Calculated properties

| Compound | Space group | Functional | Result |
|---|---|---|---|
| TaMoRu3Co3 | Pm | DFT (r2SCAN) | unit cell volume (8 atoms) 103.3 Å³ |
| orthorhombic CuGaZn2 | Pmm2 | OFR2 | conventional cell volume 54.67 Å³; number of formula units Z 1; volume per atom 13.67 Å³ |
| tetragonal Ca2GeN4Si | I-4 | r2SCAN+rVV10 | unit-cell volume 198.7 Å³; number of formula units Z 2 |
| C | Fd-3m | WC | unit cell volume (8 atoms) 46.01 Å³ |
| tetragonal O2TeY2 | I4/mmm | SevenNet-l3i5 (machine-learned potential) | unit cell volume 196.3 Å³; number of atoms in the cell 10; volume per atom 19.63 Å³ |
| As2Te2S | R-3m | r2SCAN+rVV10 | unit-cell volume (hexagonal axes) 384.4 Å³; number of formula units Z 3 |
| monoclinic Cu6LuO22Ta7 | C2 | DFT (r2SCAN) | unit cell volume (72 atoms) 866.2 Å³ |
| MgSnPBi | I212121 | TPSS | cell volume V (Z = 4) 493.3 Å³; volume per atom 30.83 Å³ |
| rhombohedral PPd6SnSr2 | R-3m | DFT (r2SCAN) | unit cell volume (hexagonal axes, 30 atoms) 644.4 Å³ |
| tetragonal Os2Ta | I4/mmm | DFT-PBE | cell volume (6 atoms) 94.20 Å³ |
| hexagonal CTi | P6_3mc | DFT-PBEsol | unit cell volume 92.13 Å³; number of atoms in the cell 8 |
| rhombohedral ordered Sn0.3Ge0.7 | R3m | GFN1-xTB (tight binding) | volume of the conventional unit cell (hexagonal axes) 802.8 Å³; number of atoms in the cell 30 |
| triclinic CaN36Na9Zr24 | P-1 | DFT (r2SCAN) | unit cell volume (Z = 1) 933.8 Å³ |
| triclinic Co3FeMnNi2Pd | P-1 | PET-OMat-S (machine-learned potential) | conventional cell volume 94.31 Å³; number of formula units Z 1; volume per atom 11.79 Å³ |
| orthorhombic Ag2Cs4NbSe8Ta | F222 | hybrid DFT (HSE06) | volume of the conventional unit cell 2375 Å³; number of formula units Z 4 |
| trigonal B3Re2 | P-3m1 | DFT (r2SCAN) | unit-cell volume 96.30 Å³; number of formula units Z 2 |
| Ra2SrCd6As6 | P-31m | DFT-PBEsol | conventional cell volume (15 atoms) 404.7 Å³ |
| trigonal Ge2Sc2Te5 | P-3m1 | rVV10 | cell volume 267.8 Å³; number of formula units Z 1 |
| rhombohedral ordered KCl0.5I0.5 | R-3m | MACE-MPA-0 (machine-learned potential) | conventional cell volume (hexagonal axes, 12 atoms) 466.1 Å³ |
| VFeCoSi | F-43m | DFT (r2SCAN) | cell volume (16 atoms) 177.1 Å³ |
| orthorhombic Al2CuIr | Cmme | DFT (r2SCAN) | volume of the unit cell (Z = 4) 212.6 Å³; volume per atom 13.29 Å³ |
| monoclinic Cu2Na2PaSe4 | C2/m | DFT (r2SCAN) | volume of the unit cell (Z = 2) 410.9 Å³ |
| monoclinic AsO4Sc | P2_1/c | r2SCAN+rVV10 | unit cell volume 123.6 Å³; number of formula units Z 2 |
| triclinic Al10O48Si14Sr5 | P1 | hybrid DFT (HSE06) | unit cell volume 1058 Å³; number of formula units Z 1 |
| Nb2InC MAX phase | P63/mmc | DFT (r2SCAN) | conventional cell volume (Z = 2) 126.7 Å³; volume per atom 15.83 Å³ |
| tetragonal CHf2N | P4/mmm | DFT-PBE | volume of the unit cell (4 atoms) 48.38 Å³ |
| AgCd2InSe4 | I-42m | HSE06+D3 | conventional cell volume (16 atoms) 437.0 Å³ |
| Pt2B | P63/mmc | DFT (r2SCAN) | unit cell volume 76.69 Å³; number of formula units Z 2 |
| monoclinic SeTe2Zn3 | Cc | DFT-PBEsol | unit cell volume 622.6 Å³; number of formula units Z 4 |
| tetragonal Al8Ga3InY4 | I4/mmm | HSEsol | volume of the conventional unit cell 609.7 Å³; number of atoms in the cell 32 |
| cubic OSeTi | P2_13 | r2SCAN+U | unit-cell volume (Z = 4) 172.4 Å³; volume per atom 14.37 Å³ |
| cubic As2Co | Pa-3 | optB88-vdW | unit-cell volume (12 atoms) 196.5 Å³ |